Within HSE06, orthorhombic ordered Cd0.75Zn0.25Se [Amm2] is found to have a calculated smallest direct gap of 1.564 eV.
Within r²SCAN, intrinsic part, bands filled at 300 K, cubic CdBi2 [Pa-3] (remark: two meshes differ by 13) is found to have a spin Hall conductivity in r2SCAN with the spin along its own flow of 10 ħ/e S/cm.
In2Se3-oct on TeO2 was studied in HSE06 with r²SCAN's spin-orbit shift, where its calculated lower sheet's gap equals 3.665 eV and its calculated upper sheet's gap equals 1.504 eV.
Within HSE06, monoclinic C10H10B2N4 [P2_1/m] is found to have a calculated least direct gap of 5.23 eV and a calculated band gap with spin-orbit coupling of 5.19 eV.
Within r2SCAN, monoclinic Cu2ZrTe2Se [C2/m] is found to have a states at Fermi level with spin-orbit coupling of 0.03 per eV per atom.
Within r²SCAN+rVV10, C11H13BrN2O2S2 [P-1] is found to have a mean Bader charge (C) of 0.23 e, a mean Bader charge (H) of 0.10 e, a mean Bader charge (O) of -1.15 e, a mean Bader charge (N) of -0.83 e, a mean Bader charge (S) of 0.10 e and a mean Bader charge (Br) of -0.08 e.
Within r2SCAN, orthorhombic Gd2YMg3RhIr2 [Amm2] is found to have a net magnetic moment of 0.0 μB/atom.
orthorhombic Rb2PbO3 [Cmc2_1] was studied in r2SCAN, where its electronic permittivity by r2SCAN equals 3.47.
The (101) surface of tetragonal CaNi5Ge3 [P4/mbm] (2 Ni termination above NiGe2) was studied in r2SCAN, where its work function equals 4.1 eV.
Within HSE06, cubic Sr2FeAmO6 [Fm-3m] is found to have a calculated least direct gap of 2.40 eV.
triclinic C10H16Li4N2O10 [P-1] was studied in r²SCAN and r²SCAN+rVV10, where its electronic permittivity equals 2.48, its ionic permittivity equals 1.79, its refractive index equals 1.57, its birefringence equals 0.100, its reflectance below the gap equals 0.050 and its electronic polarisability equals 27.5 Å³ per formula unit.
6H-perovskite Ba3CeRu2O9 was studied in r2SCAN, where its field gradient Vzz (Ru) equals 18.1 ×10²¹ V/m², its field gradient's asymmetry (Ru) equals 0.22, its quadrupole coupling size (Ru) equals 201 MHz and its highest NQR line (Ru) equals 59.7 MHz.
Within r2SCAN, SrScPt2Zn2 [P-3m1] is found to have a resistivity times mean free path along worst axis of 25.9 ×10⁻¹⁶ Ω m².
Within PBEsol, MgCd2Zn2O5 [I-4m2] (-0.8% biaxial strain in the (001) plane) is found to have a calculated band gap of 0.3 eV.
Nb3V2Cr [Cmmm] was studied in LDA (remark: doubtful: it includes the strain energy of another functional's geometry), where its energy of mixing from V5Cr and Nb5Cr in the Cmmm structure equals 35.03 meV/atom.
Within r2SCAN, hexagonal YRu6P4 [P-6m2] is found to have a colour CIELAB (L*) of 76, a colour CIELAB (a*) of 3, a colour CIELAB (b*) of -2 and a colour CIELAB (C*) of 3.
Within r²SCAN+rVV10 shifted to the HSE06 gap, β-GeSe2 is found to have a refractive index at long wavelengths of 2.50, an electronic permittivity of 6.25, a refractive index at 589 nm of 2.72, a birefringence at long wavelengths of 0.129, a birefringence at 589 nm of 0.183 and an onset of direct absorption at 1 per μm of 2.68 eV. As measured, GeSe2 (phase not stated) has a refractive index of 2.83 (at 589 nm, middle principal value).
monolayer InSe on Pd(110) was studied in r²SCAN+rVV10, where its unrelaxed work of separation equals 1.368 J/m², its spacing equals 1.95 Å and its work function of the contact equals 4.796 eV.
Within r2SCAN, cubic VW2Cr [Fm-3m] is found to have a mean Bader basin volume (V) of 9.9 Å³, a mean Bader basin volume (W) of 17.6 Å³ and a mean Bader basin volume (Cr) of 11.0 Å³.
A nearest-neighbor Ca_Zr–Mg_Zr pair in baddeleyite (ZrO2) was studied in HSE06 (remark: the host may rearrange around Ca_Zr–Mg_Zr(0); the host may rearrange around Ca_Zr–Mg_Zr(-1)), where its transition level above valence band (0/-1) equals 1.28 eV and its transition level below conduction band (0/-1) equals 3.93 eV.
Pd substituting for Ti at the TiSi(010)/Si(110) interface (1.59·10¹⁴ at./cm²) was studied in HSE06 (remark: another sort of site lies lower; a nearly equal site gives another shift; the contact is strongly strained; an idealized interface; the same calculation in r2SCAN failed its lab check), where its energy relative to the main interface site (in place of Si, in the first atomic layer of Si) equals -0.83 eV, its energy relative to the main interface site (in place of Ti, in the second atomic layer of TiSi) equals -0.02 eV and its energy relative to the main interface site (in place of Ti, in the interior of TiSi) equals 0.80 eV.
tetragonal ScNb2Mn3 [P4/mmm] was studied in r2SCAN, where its states at the Fermi level equals 0.73 per eV per atom.
LaPt3S4 [Pm-3n] was studied in r2SCAN, where its nearest neighbours (Pt–S) equals 2.38 Å and its nearest neighbours (La–S) equals 2.92 Å.
Holes in SrCa(CO3)2 [Pmc21] was studied in r²SCAN + spin-orbit coupling, where its Seebeck coefficient at 600 K (doping 1e+18 per cm³) equals 800 μV/K, its Seebeck coefficient at 600 K (doping 1e+19 per cm³) equals 602 μV/K, its Seebeck coefficient at 600 K (doping 1e+20 per cm³) equals 403 μV/K and its Seebeck coefficient at 600 K (doping 1e+21 per cm³) equals 205 μV/K.
trigonal CaMg2FeH8 [P-3m1] was studied in r2SCAN, where its shear modulus equals 51.3 GPa, its Young's modulus equals 120 GPa, its Poisson ratio equals 0.17, its density equals 2.42 g/cm³, its hydrostatic bulk modulus equals 59.2 GPa and its universal anisotropy index equals 0.06.
Within r2SCAN, rhombohedral LaMg3Cu8 [R3m] is found to have a reflectance (450 nm) of 51 %, a reflectance (550 nm) of 65 %, a reflectance (633 nm) of 69 % and a reflectance (650 nm) of 70 %.
Within r²SCAN + spin-orbit coupling, hexagonal ZnMoN2 [P6_3/mmc] (remark: The undoped crystal's own electrons and holes change the coefficient by 10 μV/K or more up to 10¹⁹ per cm³ at 600 K and up to 10¹⁹ at 900 K, and the second set's often at heavier doping and lower temperature too. Those values, of which some even have their sign reversed, hang on the gap, and on giving electrons and holes the same relaxation time. r2SCAN usually makes a gap too narrow. HSE06 gives these bands a gap of 0.98 eV) is found to have a undoped Seebeck coefficient (a, 600 K) of -95 μV/K, a undoped Seebeck coefficient (a, 900 K) of -76 μV/K, a undoped Seebeck coefficient (c, 300 K) of -362 μV/K, a undoped Seebeck coefficient (c, 600 K) of -234 μV/K and a undoped Seebeck coefficient (c, 900 K) of -181 μV/K.
Within r²SCAN+rVV10, orthorhombic CsGdMnTe3 [Cmcm] is found to have a nearest neighbours (Mn–Te) of 2.69 Å, a nearest neighbours (Gd–Te) of 3.10 Å and a nearest neighbours (Cs–Te) of 3.81 Å.
monoclinic YZrPt2 [P2_1/m] was studied in r2SCAN, where its permittivity at 633 nm (ε1) equals 2.4 and its permittivity at 633 nm (ε2) equals 12.
Ba2PtIn [Cm] was studied in r²SCAN+rVV10, where its resistivity times mean free path along worst axis equals 35.4 ×10⁻¹⁶ Ω m².
rock-salt CdSe (+1.2% (110) biaxial strain) was studied in vdW-DF-cx, where its calculated band gap equals 0.0 eV. As measured, unstrained CdSe (phase not stated) has a band gap of 1.74 eV (bulk, direct).
Fm-3m Ac(100)/P6_3mc BeO(10-10) was studied in r²SCAN+rVV10 (remark: this method failed a lab check: work of separation), where its work of separation equals 0.86 J/m².